[DFT-r2SCAN] Li3SrOsN3 in R-3: energy separation to the next valence band of the same spin = 0.13 eV